DFT results

Q: What does r2SCAN meta-GGA give for orthorhombic NbZrN2 (#51) (on the lattice of TaNbN2)?
A: The bulk resistivity at room temperature is 22 micro-ohm cm.

Q: What does r2SCAN+rVV10 shifted to the HSE06 gap give for TiF4 (Pnma)?
A: The refractive index along the a axis at 589 nm is 1.66, the index of refraction for b-polarized light (589 nm) is 1.53 and the nc(589 nm) is 1.66.

Q: What does r2SCAN meta-GGA give for orthorhombic Ga5P3Te2S (#25) (at 300 K)?
A: The median mean free path of heat-carrying phonons is 140 nm, the median group velocity of heat-carrying phonons is 2.2 km s⁻¹ and the median relaxation time of heat-carrying phonons is 58 ps.

Task: estimate the r2SCAN meta-GGA result for ThB12H12 (Cc).
Answer: single-crystal elastic constant C44 10.2 GPa, single-crystal elastic constant C55 9.7 GPa, single-crystal elastic constant C66 6.9 GPa, single-crystal elastic constant C15 3.6 GPa, single-crystal elastic constant C25 -3.3 GPa and single-crystal elastic constant C35 11.5 GPa